r²SCAN run on CoRh2Pt3 [P2_1/m] finished: Co 3d electron count per atom (filled states) = 7.5, normalized first moment of the occupied Co 3d projected density of states about E_F = -2.87 eV, Rh 4d electron count per atom (filled states) = 8.2, normalized first moment of the occupied Rh 4d projected density of states about E_F = -2.82 eV, Pt 5d electron count per atom (filled states) = 8.9, normalized first moment of the occupied Pt 5d projected density of states about E_F = -3.69 eV